First-principles data

We ran PBEsol+DMFT on Ba₂Mo₂CO₅ [P4/mmm, #123] and found that its Sommerfeld constant is 11.88 mJ/(mol K²).
We ran r2SCAN on LaZrB₄ [P6/mmm, #191] and found that its 298.15 K entropy is 94.98 J/(mol K).
When NiCu₃ [Cmmm, #65] is calculated with r2SCAN, the vibrational entropy S_vib at T = 50 K is 6.8 J/(mol K), the vibrational entropy S_vib at T = 100 K is 32.8 J/(mol K), the vibrational entropy S_vib at T = 200 K is 83.2 J/(mol K), the vibrational entropy S_vib at T = 298 K is 119.2 J/(mol K), the vibrational entropy S_vib at T = 600 K is 186.4 J/(mol K) and the vibrational entropy S_vib at T = 1000 K is 236.8 J/(mol K).
We ran r2SCAN+rVV10 on Y4GeTe4 [C2/m] and found that its vibrational entropy S_vib at T = 50 K is 48.6 J/(mol K), its vibrational entropy S_vib at T = 100 K is 143.1 J/(mol K), its vibrational entropy S_vib at T = 200 K is 277.2 J/(mol K), its vibrational entropy S_vib at T = 298 K is 362.7 J/(mol K), its vibrational entropy S_vib at T = 600 K is 516.6 J/(mol K) and its vibrational entropy S_vib at T = 1000 K is 630.9 J/(mol K).
When Ge₄P₃ [R3̄m, #166] is calculated with r2SCAN+rVV10, the hull distance is 120 meV/atom, the E_coh per atom is 3.74 eV atom⁻¹, the D(E_F) is 0.23 per eV per atom, the γ_band is 3.78 mJ/(mol K²) and the density ρ is 5.07 g/cm³.
We ran r2SCAN+U on CrHfNbO6 [P42nm] and found that its vibrational entropy S_vib at T = 50 K is 9.0 J/(mol K), its vibrational entropy S_vib at T = 100 K is 35.1 J/(mol K), its vibrational entropy S_vib at T = 200 K is 99.9 J/(mol K), its vibrational entropy S_vib at T = 298 K is 159.3 J/(mol K), its vibrational entropy S_vib at T = 600 K is 292.5 J/(mol K) and its vibrational entropy S_vib at T = 1000 K is 401.4 J/(mol K).
We ran r2SCAN on Ho₃CuSiS₇ [P6₃, #173] and found that its C_v(50 K) is 71 J/(mol K), its C_v(100 K) is 156 J/(mol K), its C_v(200 K) is 238 J/(mol K), its C_v(298 K) is 266 J/(mol K), its C_v(600 K) is 290 J/(mol K) and its C_v(1000 K) is 296 J/(mol K).
When tetragonal ZrOS [P4/nmm] is calculated with PET-OMAD-S (machine-learned potential), the 298.15 K entropy is 59.16 J/(mol K).
We ran PET-MAD, harmonic, at constant volume, on a structure that the potential relaxed and DFT didn't on GaNbSbO5 [P-1] and found that its MLIP harmonic C_V(298 K) is 154.4 J/(mol K).
When Ba₃Pd₄Ge₄ [Immm, #71] is calculated with r2SCAN, the hull distance is 51 meV/atom, the E_coh per atom is 4.18 eV atom⁻¹, the D(E_F) is 0.51 per eV per atom, the γ_band is 13.2 mJ/(mol K²) and the density ρ is 7.11 g/cm³.
When CrFe₃ [P6₃/mmc, #194] is calculated with PBEsol+DMFT, the Sommerfeld constant is 18.692 mJ/(mol K²).
When ordered Mg₀.₁₂₅Cd₀.₈₇₅O [P3m1, #156] is calculated with r2SCAN, the C_v(50 K) is 12.6 J/(mol K), the C_v(100 K) is 21.8 J/(mol K), the C_v(200 K) is 35.2 J/(mol K), the C_v(298 K) is 41.8 J/(mol K), the C_v(600 K) is 47.6 J/(mol K) and the C_v(1000 K) is 49.0 J/(mol K).
We ran r2SCAN on Ba₂Al₂Ge₂P [C2/m, #12] and found that its hull distance is 88 meV/atom, its E_coh per atom is 3.87 eV atom⁻¹, its D(E_F) is 0.55 per eV per atom, its γ_band is 9.10 mJ/(mol K²) and its density ρ is 4.46 g/cm³.
We ran r2SCAN on Nd₂Ru₂O₇ (neodymium ruthenate) [Fd3̄m, #227] and found that its vibrational entropy S_vib at T = 50 K is 16 J/(mol K), its vibrational entropy S_vib at T = 100 K is 56 J/(mol K), its vibrational entropy S_vib at T = 200 K is 145 J/(mol K), its vibrational entropy S_vib at T = 298 K is 223 J/(mol K), its vibrational entropy S_vib at T = 600 K is 390 J/(mol K) and its vibrational entropy S_vib at T = 1000 K is 526 J/(mol K).
When Ti₂Fe₃Sn [P6₃/mmc, #194] is calculated with r2SCAN, the hull distance is 55 meV/atom, the E_coh per atom is 4.62 eV atom⁻¹, the D(E_F) is 0.46 per eV per atom, the γ_band is 6.54 mJ/(mol K²), the density ρ is 7.09 g/cm³ and the formation energy per atom including spin-orbit coupling is -0.181 eV atom⁻¹.
When amorphous Zr51Pb49 oxide is calculated with r2SCAN+rVV10 (remark: a learned potential made the glass), the phonon entropy at room temperature is 3.10 k_B per atom and the ZPE is 55.6 meV/atom.